Crystal  Space group  Method  Remark  Result
BeSnAsP  I2_12_12_1  r²SCAN+rVV10  -  cell volume (Z = 4) 333.1 Å³; volume per atom 20.82 Å³
Mn2Mo  P6_3/mmc  PBE  -  cell volume V (Z = 4) 148.3 Å³; volume per atom 12.36 Å³
magnetite (Fe3O4)  -  PBE  -  unit cell volume (56 atoms) 589.7 Å³; volume per atom 10.53 Å³
Sr2La2O5  R-3m  r2SCAN  -  unit cell volume (hexagonal axes, Z = 3) 459.5 Å³
chalcopyrite AgFeSe2  I-42d  r2SCAN  -  unit-cell volume 384.2 Å³; number of formula units Z 4
NaCl  I4/mmm  PBE  -  volume of the conventional unit cell 92.27 Å³; number of formula units Z 2
CaCuTeF  P4/nmm  HSE06  -  unit cell volume 153.1 Å³; number of formula units Z 2
RbTeS2  P1  optB88-vdW  -  conventional cell volume (8 atoms) 265.0 Å³; volume per atom 33.12 Å³
CsMgVO4  P6_3  PBE  -  volume of the unit cell (Z = 2) 272.7 Å³
As  Pm-3m  rSCAN  -  unit cell volume 19.79 Å³; number of atoms in the cell 1
FeCoP  P-62m  PBEsol  -  cell volume V 94.54 Å³; number of atoms in the cell 9; volume per atom 10.50 Å³
LaSbTe3  P2/c  r²SCAN+rVV10  -  unit cell volume 2563 Å³; number of formula units Z 16
Ba3In2O6  I4/mmm  PBEsol  -  unit cell volume (22 atoms) 375.3 Å³
ZrZnAl2  P4/mmm  r2SCAN  -  volume of the unit cell (4 atoms) 66.84 Å³; volume per atom 16.71 Å³
In4GeBi2S  I-42m  HISS  -  conventional cell volume 514.9 Å³; number of formula units Z 2; volume per atom 32.18 Å³
HfO2  Pbca  PET-OMat-S (machine-learned potential)  -  unit cell volume (24 atoms) 316.7 Å³
Mg6SbP2As  C2/m  PBEsol  -  cell volume V (20 atoms) 467.6 Å³; volume per atom 23.38 Å³
In2GaAlO6  R3  PBE  -  cell volume (hexagonal axes) 336.6 Å³; number of formula units Z 3
SbAl3N4  Cm  r2SCAN  -  cell volume V 230.0 Å³; number of formula units Z 2
Y8C3I10  C2/m  r²SCAN+rVV10  -  conventional cell volume (42 atoms) 1251 Å³
LaNiO6Br  P312  HSE06  not the ground state; doubtful: two programs disagree under PBEsol  volume of the unit cell (9 atoms) 113.1 Å³
Hf2CoPdGe2  P3m1  HISS+SOC  -  unit cell volume 96.64 Å³; number of atoms in the cell 6
Mg2CdZnSe4  Pm  PET-MAD-S 1.6 (machine-learned potential)  -  unit cell volume 208.1 Å³; number of atoms in the cell 8
HgGa4Sb4S  R3m  PET-OMat-S (machine-learned potential)  -  conventional cell volume (hexagonal axes, 30 atoms) 884.8 Å³